First-principles data

When HgSiN2 (Pna2_1) is calculated with HSE06, the total magnetic moment per formula unit is 0.00 μB.
We ran r2SCAN on BaAl2Ge2 (P-3m1) and found that its net magnetic moment is 0.00 μB/formula unit.
When Hf2Mg6N6ClF (Fm-3m) is calculated with r2SCAN, the magnetic moment per formula unit is 0.00 μB.
When VCrLiTe3 (R3c) is calculated with r2SCAN+rVV10, the net moment is 6.0 μB/formula unit.
We ran r2SCAN on Cr7Ni (Im-3m) (remark: doubtful; another spin order may be lower) and found that its net moment is 4.14 μB/formula unit.
We ran HSE06 on Ga2TiZr2 (P4/mbm) (remark: other calculations of this phase find no net moment) and found that its magnetic moment is 2.29 μB/formula unit.
When Np3U2O10 (P-1) is calculated with r2SCAN+U, the magnetic moment is 13.00 μB/formula unit.
We ran r2SCAN+rVV10 on C6H12O (Pc) and found that its total spin moment is 0.00 μB per formula unit.
We ran r2SCANh on rock-salt YN (Fm-3m) and found that its total spin moment is 0.00 μB/formula unit.
We ran vdW-DF2 on AlCoGe (P4/nmm) and found that its total magnetic moment is 0.40 μB per formula unit.
We ran r2SCAN+U+rVV10 on CrInTeO6 (P321) (remark: the magnetic order is undecided) and found that its total magnetic moment per formula unit is 1.00 μB.
We ran LDA on TiCo (Pm-3m) (remark: doubtful) and found that its total spin moment per formula unit is 0.00 μB.